Compound & Symmetry & Theory & Remark & Result & experiment \\
\hline
amorphous Si29In14Te38Se19 & - & r²SCAN+rVV10 & a learned potential made the glass & ρ 4.45 g/cm^3 & - \\
Ca$_6$PtSb$_2$ & P$\bar{6}$2m & r²SCAN+rVV10 & - & mass density 4.29 g/cm^3 & - \\
Mn$_4$N$_3$ & C2/c & r²SCAN & - & mass density 6.10 g/cm^3; decomposition energy ΔE$_d$ (compound minus competing phases) 42 meV per atom; E$_{coh}$ 4.44 eV atom⁻¹; DOS(E$_F$) 0.47 per eV per atom & - \\
Ti3Sb & Cmcm & r²SCAN & - & mass density 6.272 g/cm^3; mean nearest-neighbour (NN) spacing 2.762 Å; unit-cell edge length a 5.640 Å; b 10.51 Å; c-axis lattice parameter 4.743 Å; average Sb-site bond length (12 nearest neighbors) 2.931 Å & - \\
ZnGa7 & Pm & r²SCAN & - & mass density 6.09 g/cm^3; decomposition energy ΔE$_d$ (compound minus competing phases) 12 meV per atom; E$_{coh}$ 2.66 eV atom⁻¹; DOS(E$_F$) 0.21 per eV per atom & - \\
delafossite CuScO2 & R-3m & r²SCAN+rVV10 & - & mass density 4.63 g/cm^3; decomposition energy ΔE$_d$ (compound minus competing phases) 25 meV per atom; E$_{coh}$ 6.13 eV atom⁻¹ & - \\
InGeSb & P3 & r²SCAN+rVV10 & - & mass density 5.61 g/cm^3; decomposition energy ΔE$_d$ (compound minus competing phases) 47 meV per atom; E$_{coh}$ 3.25 eV atom⁻¹ & - \\
amorphous Si$_{0.67}$Zr$_{0.17}$Al$_{0.09}$Mg$_{0.07}$O$_x$N$_y$ (N/(N+O) = 0.28) & - & r²SCAN+rVV10 & a learned potential made the glass & ρ 3.23 g/cm^3 & - \\
Ce2Cl4F & Ama2 & r²SCAN+U & - & mass density 3.79 g/cm^3; decomposition energy ΔE$_d$ (compound minus competing phases) 36 meV per atom & - \\
Hg$_3$Cd$_4$Te$_6$I$_2$ & Cm & r²SCAN+rVV10 & - & mass density 6.41 g/cm^3; decomposition energy ΔE$_d$ (compound minus competing phases) 26 meV per atom; E$_{coh}$ 2.09 eV atom⁻¹ & - \\
Ca$_3$SiO$_5$ & P$\bar{4}$3m & r²SCAN & - & mass density 3.099 g/cm^3; mean nearest-neighbour (NN) spacing 1.971 Å; unit-cell edge length a 4.964 Å; average Si-site bond length (4 nearest neighbors) 1.626 Å & Ca3SiO5 (phase not stated): density = 3.13 g/cm³ \\
K$_2$HgSe & Fm$\bar{3}$m & HSE06 & - & mass density 4.582 g/cm^3; mean nearest-neighbour (NN) spacing 3.479 Å; unit-cell edge length a 8.034 Å; average K-site bond length (8 nearest neighbors) 3.479 Å & - \\